Calculations on Ta2ReS4Se2 [P3m1, No. 156] with r2SCAN+D3(BJ) (remark: doubtful: a missing or small moment may come from starting with too little spin, or none; another spin order may be lower) yield a total magnetic moment of 0.64 μB/formula unit.

Calculations on CaPbFe2O6 [C2/m] with r2SCAN+rVV10 yield a total magnetic moment per formula unit of 0.00 μB.

Calculations on Cu2MnF6 [C2/m, No. 12] with vdW-DF-C09 (remark: other calculations of this phase find no net moment) yield a magnetic moment of 3.00 μB per formula unit.

With r2SCAN meta-GGA, we obtain for YFe2S4 [P-1, No. 2] a magnetic moment of 0.00 μB per formula unit.

With r2SCAN meta-GGA, we obtain for NaLuCl4 [Pbcn] a net magnetic moment of 0.00 μB per formula unit.

With r2SCAN meta-GGA, we obtain for Cs3Cr3Sn2Bi6Sb [Pm, No. 6] a net moment per formula unit of 0.00 μB.

Calculations on Fe10O11F9 [Pm] with r2SCAN+U yield a total magnetization of 1.00 μB per formula unit.

Calculations on Mn2Se3O9 [P6_3/m, No. 176] with r2SCAN meta-GGA (remark: another spin order may be lower) yield a magnetic moment of 7.99 μB per formula unit.

Calculations on η-manganese(II) nitride with HSE06 hybrid DFT yield a total spin moment of 0.00 μB per formula unit.

Calculations on TlPr23As8O48 [P1] with r2SCAN meta-GGA (remark: 4f moments left out) yield a total magnetic moment of 0.00 μB/formula unit.

Calculations on wurtz-stannite Cu2MnSiS4 with r2SCAN meta-GGA yield a net magnetic moment of 0.00 μB/formula unit.

Calculations on EuFe4Sn2 [Pnnm, No. 58] with PBE+U (remark: another spin order may be lower) yield a magnetic moment of 1.85 μB/formula unit.

Calculations on L10 NiCu with r2SCAN meta-GGA yield a total magnetic moment of 0.4 μB/formula unit.

With r2SCAN meta-GGA, we obtain for Hf4TlC2Bi3 [R-3m, No. 166] a magnetic moment of 0.00 μB per formula unit.

With HSE06+D3(BJ), we obtain for HfVS2Se2 [C2/m, No. 12] (remark: doubtful: the cells may be in different spin or electronic states, so their differences needn't come from the stated change; another spin order may be lower) a magnetic moment of 1.08 μB per formula unit.

Calculations on Fr3NiCl5 [C2/m, No. 12] with r2SCAN+U yield a magnetic moment of 0.00 μB/formula unit.

With r2SCAN meta-GGA, we obtain for ZrAlAs [P4/nmm, No. 129] a magnetic moment of 0.00 μB per formula unit.

With r2SCAN meta-GGA, we obtain for Ba3MgPt2O9 [P-3m1, No. 164] a magnetic moment of 2.00 μB/formula unit.

Calculations on Sr3Nd4O9 [Cc] with HSE06 hybrid DFT (remark: 4f moments left out) yield a magnetic moment of 0.00 μB/formula unit.

Calculations on CsLi4F5 [F-43m, No. 216] with HSE06 hybrid DFT yield a total spin moment of 0.00 μB per formula unit.

With r2SCAN meta-GGA, we obtain for karrooite (magnesium dititanate) [Cmcm, No. 63] a magnetic moment per formula unit of 0.00 μB.

Calculations on potassium chromium disulfide [R-3m, No. 166] with DFT (PBE) yield a net moment of 3.0 μB/formula unit.

With DFT (PBEsol), we obtain for Mn23C6 [Fm-3m] (remark: doubtful) a total spin moment of 11.12 μB/formula unit.

Calculations on CsCl-type MnZn with DFT (PBE) (remark: not the ground state) yield a net moment of 2.92 μB/formula unit.